{"compound": "tetragonal ordered Ba2.5Sr0.5Mg2", "space_group": "P4/mmm", "method": "r²SCAN", "bulk-to-shear modulus ratio": 1.42, "compressional wave velocity [km/s]": 2.96, "shear sound velocity [km/s]": 1.78, "mean sound velocity v_m [km/s]": 1.97, "θ_Debye [K]": 164, "lower limit of lattice thermal conductivity [W/(m K)]": 0.28}
{"compound": "Mg2AsN3", "space_group": "Cmc21", "system": "Si on As's site", "method": "r2SCAN with HSE06 band edges", "remark": "further charges may be stable", "emission linewidth at 300 K for electron capture by the 0 charge state [eV]": 0.54}
{"compound": "triclinic CoO3Zn", "space_group": "P-1", "method": "r2SCAN+U", "C44 [GPa]": 44.5, "C55 [GPa]": 35.2, "C66 [GPa]": 104, "C14 [GPa]": -25.6, "C15 [GPa]": -3.7, "C16 [GPa]": -8.2}
{"compound": "cesium silver indium chloride double perovskite", "space_group": "Fm-3m", "method": "r2SCAN+rVV10", "phonon cut-off frequency ν_max [cm-1]": 301, "mean phonon frequency [cm-1]": 118, "Θ_D from the first moment of the phonon DOS [K]": 226, "widest gap in the phonon density of states [cm-1]": 20, "phonon zero-point energy E_ZP [meV atom⁻¹]": 21.9, "constant-volume specific heat capacity at 298 K [J/(g K)]": 0.343}